Calculated properties

Crystal	Space group	Case	Method	Remark	Result
TiHfCd2O6	R3, #146	-	PBEsol+DMFT	-	largest long-lived d-shell local moment in the paramagnetic state 0.000 μ_B; largest unscreened (instantaneous) d-shell local moment 1.165 μ_B
CuYPbS3	Pnma, #62	-	r2SCAN	-	me*[010] 0.54 mₑ; electron effective mass along [001] 0.65 mₑ; electron effective mass me* along the a direction 3.6 mₑ
pseudocubic Si3P4	P-43m, #215	O_P	DD-RSH-CAM	-	(+/0) donor level above the valence band 0.58 eV; (+/0) donor level below the conduction band 0.34 eV; (0/-) acceptor level above the valence band 0.85 eV; (0/-) acceptor level below the conduction band 0.07 eV
In2CuAgS4	I-42m, #121	V_Cu	HSE06	-	(0/-) acceptor level above the valence band 0.08 eV; (0/-) acceptor level below the conduction band 1.00 eV
Mn2Ir5SiB2	P4/mbm	-	r2SCAN	-	asymmetry parameter of the electric field gradient at B 0.80
WCrGaO6	P42nm, #102	for T = 600 K	r²SCAN+U	-	median free path of the heat carriers 29 nm; median vg (heat carriers) 3.7 km s⁻¹; thermal-conductivity-weighted median phonon lifetime 7.0 ps
Fe4Al3Si	P4/mmm	-	r2SCAN	-	average Fe vibrational frequency ωav 224 1/cm; average Al vibrational frequency ωav 311 1/cm; average Si vibrational frequency ωav 339 1/cm
TiPdO4	Cmmm, #65	-	r2SCAN	may be too low, without LO-TO splitting	maximum phonon frequency 792 1/cm
Rh4BaP2	P42/mnm, #136	-	r2SCAN	-	formation energy -0.67 eV per atom
Y3TcO7	C2221	-	r2SCAN	-	volumetric mass density 5.48 g cm⁻³; formation energy with respect to competing phases 11 meV/atom; atomisation energy per atom 6.68 eV per atom
Ba4TiO6	R-3c	-	HSE06	-	κph(300 K) along a from HSE06 Boltzmann transport calculations 1.70 W m⁻¹ K⁻¹; BTE-calculated LTC along the b axis at 300 K using HSE06 1.70 W m⁻¹ K⁻¹; lattice thermal conductivity along the c axis at 300 K (BTE, HSE06) 2.09 W m⁻¹ K⁻¹; thermal-conductivity-weighted median phonon mean free path at 300 K from HSE06 BTE calculations 12.7 nm; HSE06-BTE average κ_lat at 300 K with no isotope scattering 1.84 W m⁻¹ K⁻¹; 4ph share of the total scattering rate of heat-carrying phonons at 300 K (HSE06 phonon BTE) 10.7 %
AuTa2	Fmmm, #69	-	HSE06	-	computed electronic band gap 0.00 eV
Mg3Te2Se	Cc, #9	conduction-band electrons	HSE06 with spin–orbit coupling	-	S (300 K, doping 1e+18 cm⁻³) -282 uV/K; S (300 K, doping 1e+19 cm⁻³) -113 uV/K; S (300 K, doping 1e+20 cm⁻³) -52 uV/K
Sc2CF2	P-3m1, #164	Zr_Sc, at the defect's most favorable μ limit	r²SCAN+rVV10 with HSE06 band edges	-	defect formation energy of the +1 charge state for EF at the valence band edge -0.81 eV; defect formation energy of the 0 charge state for EF at the valence band edge 1.03 eV
Ca2Pd6Ga	C2/m	-1% uniaxial strain along [100]	r²SCAN+rVV10	-	average DOS within approximately ±0.2 eV of the Fermi level 0.334 states/eV per atom
TlPtTa	F-43m, #216	-	r2SCAN	-	volumetric mass density 15.57 g cm⁻³; nearest-neighbor distance averaged over all atoms 2.719 Å; lattice parameter a 6.279 Å; mean distance d_avg of the 4 nearest atoms from the Tl site 2.719 Å